First-principles data

r2SCAN meta-GGA run on HfZr2NiCu2In3 (space group Amm2) finished: elastic constant C11 = 162 GPa, elastic constant C12 = 105 GPa, elastic constant C13 = 102 GPa, elastic constant C22 = 210 GPa, elastic constant C23 = 80.3 GPa, elastic constant C33 = 210 GPa
r2SCAN+rVV10 run on ScSb3S6 (space group P2_1/m) finished: elastic constant C44 = 21.0 GPa, elastic constant C55 = 18.4 GPa, elastic constant C66 = 23.1 GPa, elastic constant C15 = 6.8 GPa, elastic constant C25 = 6.3 GPa, elastic constant C35 = 0.4 GPa
r2SCAN meta-GGA run on VSn (space group I4/mmm) finished: elastic constant C11 = 161 GPa, elastic constant C12 = 48.3 GPa, elastic constant C13 = 41.5 GPa, elastic constant C33 = 206 GPa, elastic constant C44 = 54.9 GPa, elastic constant C66 = 59.1 GPa
r2SCAN+rVV10 run on C7H7NO3S (space group P-1) finished: elastic constant C45 = 3.2 GPa, elastic constant C46 = 2.4 GPa, elastic constant C56 = 2.9 GPa